DFT results

compound	space group	functional	result
Co9Nb2Hf	No. 166	DFT-r2SCAN	resistivity times mean free path along worst axis 16.7 ×10⁻¹⁶ Ω m²; spin polarisation of current 25 %
AuY	No. 63	DFT-r2SCAN	resistivity times mean free path along worst axis 18.1 ×10⁻¹⁶ Ω m²
Al5NbSc6	No. 71	DFT-r2SCAN	resistivity times mean free path along worst axis 62.7 ×10⁻¹⁶ Ω m²
MnTiB3	No. 63	DFT-r2SCAN	resistivity times mean free path along worst axis 43.7 ×10⁻¹⁶ Ω m²
Pt3Co2Cr	No. 65	DFT-r2SCAN	resistivity times mean free path along worst axis 23.0 ×10⁻¹⁶ Ω m²; spin polarisation of current 33 %
Al8Pt3Y3	No. 12	DFT-r2SCAN	resistivity times mean free path along worst axis 39.3 ×10⁻¹⁶ Ω m²
CuLa3Ge3	No. 44	DFT-r2SCAN	resistivity times mean free path along worst axis 320 ×10⁻¹⁶ Ω m²
Rh4ScCa2Sb3	No. 115	DFT-r2SCAN	resistivity times mean free path along worst axis 25.3 ×10⁻¹⁶ Ω m²
InRhHf	No. 63	DFT-r2SCAN	resistivity times mean free path along worst axis 32.7 ×10⁻¹⁶ Ω m²
InZn5Ti6	No. 71	DFT-r2SCAN	resistivity times mean free path along worst axis 24.3 ×10⁻¹⁶ Ω m²; spin polarisation of current -14 %
SnTiFe2	No. 123	DFT-r2SCAN	resistivity times mean free path along worst axis 16.1 ×10⁻¹⁶ Ω m²; spin polarisation of current 50 %
Ir5Ta4Mg	No. 123	DFT-r2SCAN	resistivity times mean free path along worst axis 10.9 ×10⁻¹⁶ Ω m²